DFT results

With r2SCAN with HSE06 band edges, we obtain for La on Tm's site in LaTmO3 (Pnma) (remark: further charges may be stable) a zero-phonon line energy E_ZPL for capture of a hole by the defect with charge -1 of 5.42 eV, a lattice reorganization energy λ (h⁺ capture, initial q = -1) of 1.35 eV, a mean energy of the phonons coupled to hole capture by a centre of charge -1 of 41 meV, a PL band maximum ħω_max for radiative capture of a VBM hole in charge state -1 of 4.07 eV and a full width at half maximum of the emission band at 300 K for hole capture at charge -1 of 0.68 eV.

With r2SCAN+rVV10 with HSE06 band edges, we obtain for a vacancy on the fluorine sublattice in SnB2O3F2 (P31m) (remark: further charges may be stable) a zero-phonon line energy E_ZPL for capture of a hole by the defect with charge -1 of 3.85 eV, a lattice reorganization energy λ (h⁺ capture, initial q = -1) of 1.55 eV, a mean energy of the phonons coupled to hole capture by a centre of charge -1 of 60 meV, a classical energy barrier for hole capture by multiphonon emission at charge -1 of 0.85 eV, a PL band maximum ħω_max for radiative capture of a VBM hole in charge state -1 of 2.30 eV and a full width at half maximum of the emission band at 300 K for hole capture at charge -1 of 0.79 eV.

Calculations on an iron atom occupying a tin lattice site in 2H-SnS2 (P-3m1) with HSE06 hybrid DFT (remark: further charges may be stable) yield a zero-phonon line energy E_ZPL for capture of a hole by the defect with charge -1 of 1.37 eV, a lattice reorganization energy λ (h⁺ capture, initial q = -1) of 0.24 eV, a PL band maximum ħω_max for radiative capture of a VBM hole in charge state -1 of 1.13 eV and a full width at half maximum of the emission band at 300 K for hole capture at charge -1 of 0.26 eV.

Calculations on Li on Sr's site in Sr2MgWO6 (I4/m) with r2SCAN with HSE06 band edges yield a zero-phonon line (ZPL) for electron capture at q = 0 of 3.58 eV, an E_rel (e⁻ capture at q = 0) of 1.34 eV, an average phonon energy ⟨ħω⟩ for electron trapping at a defect of charge 0 of 51 meV, a lower bound on the electron–phonon coupling strength (Huang–Rhys S) for electron capture at defect charge 0 of 26.6, a classical barrier for nonradiative electron capture in the 0 charge state of 0.93 eV and an emission maximum assuming radiative electron capture by a center of charge 0 of 2.24 eV.

With r2SCAN with HSE06 band edges, we obtain for a sulfur-on-nitrogen antisite defect in CaS2C2N2 (C2/c) a zero-phonon line (ZPL) for electron capture at q = +1 of 2.34 eV, an E_rel (e⁻ capture at q = +1) of 0.82 eV, an average phonon energy ⟨ħω⟩ for electron trapping at a defect of charge +1 of 41 meV, a lower bound on the electron–phonon coupling strength (Huang–Rhys S) for electron capture at defect charge +1 of 19.8, a classical barrier for nonradiative electron capture in the +1 charge state of 0.72 eV and an emission maximum assuming radiative electron capture by a center of charge +1 of 1.53 eV.

Calculations on a vacancy on the cadmium sublattice in Zn3CdSe4 (P-43m) with r2SCAN with HSE06 band edges (remark: further charges may be stable) yield a zero-phonon line (ZPL) for electron capture at q = -1 of 1.08 eV, an E_rel (e⁻ capture at q = -1) of 0.47 eV, an average phonon energy ⟨ħω⟩ for electron trapping at a defect of charge -1 of 17 meV, a lower bound on the electron–phonon coupling strength (Huang–Rhys S) for electron capture at defect charge -1 of 27.5, a classical barrier for nonradiative electron capture in the -1 charge state of 0.21 eV and an emission maximum assuming radiative electron capture by a center of charge -1 of 0.62 eV.

With r2SCAN with HSE06 band edges, we obtain for the magnesium self-interstitial in normal spinel TiMg2O4 (remark: further charges may be stable) a zero-phonon line energy E_ZPL for capture of a hole by the defect with charge +1 of 3.30 eV, a lattice reorganization energy λ (h⁺ capture, initial q = +1) of 0.99 eV, a mean energy of the phonons coupled to hole capture by a centre of charge +1 of 78 meV, a lower bound to the Huang-Rhys S factor for hole capture at a centre in charge state +1 of 12.8, a classical energy barrier for hole capture by multiphonon emission at charge +1 of 1.33 eV and a PL band maximum ħω_max for radiative capture of a VBM hole in charge state +1 of 2.30 eV.

With r2SCAN with HSE06 band edges, we obtain for the fluorine self-interstitial in PdRb2F6 (Fm-3m) a zero-phonon line energy E_ZPL for capture of a hole by the defect with charge -1 of 2.89 eV, a lattice reorganization energy λ (h⁺ capture, initial q = -1) of 0.64 eV, a PL band maximum ħω_max for radiative capture of a VBM hole in charge state -1 of 2.25 eV and a full width at half maximum of the emission band at 300 K for hole capture at charge -1 of 0.45 eV.

Calculations on a nitrogen atom occupying an oxygen lattice site in PdDy2BaO5 (P4/mbm) (8k site at (0.36, 0.86, 0.26)) with r2SCAN with HSE06 band edges yield a zero-phonon line (ZPL) for electron capture at q = 0 of 2.09 eV, an E_rel (e⁻ capture at q = 0) of 0.68 eV, an average phonon energy ⟨ħω⟩ for electron trapping at a defect of charge 0 of 52 meV, a lower bound on the electron–phonon coupling strength (Huang–Rhys S) for electron capture at defect charge 0 of 13.1 and an emission maximum assuming radiative electron capture by a center of charge 0 of 1.41 eV.

Calculations on the fluorine self-interstitial in ReO3-type ScF3 with r2SCAN with HSE06 band edges yield a zero-phonon line (ZPL) for electron capture at q = 0 of 6.36 eV, an E_rel (e⁻ capture at q = 0) of 3.04 eV, an average phonon energy ⟨ħω⟩ for electron trapping at a defect of charge 0 of 61 meV, a lower bound on the electron–phonon coupling strength (Huang–Rhys S) for electron capture at defect charge 0 of 49.8, a classical barrier for nonradiative electron capture in the 0 charge state of 0.91 eV and an emission maximum assuming radiative electron capture by a center of charge 0 of 3.32 eV.

Calculations on hydrogen at an interstitial site in AgBi3O10P2 (P1) with r2SCAN with HSE06 band edges yield a zero-phonon line energy E_ZPL for capture of a hole by the defect with charge 0 of 2.73 eV, a lattice reorganization energy λ (h⁺ capture, initial q = 0) of 1.19 eV, a mean energy of the phonons coupled to hole capture by a centre of charge 0 of 46 meV, a lower bound to the Huang-Rhys S factor for hole capture at a centre in charge state 0 of 25.8, a classical energy barrier for hole capture by multiphonon emission at charge 0 of 0.50 eV and a PL band maximum ħω_max for radiative capture of a VBM hole in charge state 0 of 1.55 eV.

Calculations on interstitial O in calcite-type InBO3 (R-3c) with r2SCAN with HSE06 band edges yield a zero-phonon line energy E_ZPL for capture of a hole by the defect with charge -1 of 2.53 eV, a mean energy of the phonons coupled to hole capture by a centre of charge -1 of 47 meV, a classical energy barrier for hole capture by multiphonon emission at charge -1 of 0.13 eV and a full width at half maximum of the emission band at 300 K for hole capture at charge -1 of 0.77 eV.